Q: What does DFT (PBE) give for TaTi2VSi4 (Pmm2)?
A: The cell volume (Z = 1) is 117.6 Å³.

Task: estimate the PET-MAD-S 1.6+D3(BJ) (machine-learned potential) result for cubic CsPbCl3 (Pm-3m).
Answer: cell volume (Z = 1) 179.7 Å³